Simulation summary

compound; symmetry; theory; mean electronic permittivity
CaBiO(CO3)F; Pcca; r2SCAN; 3.77
CdGeAsP; I212121; r2SCAN; 12.39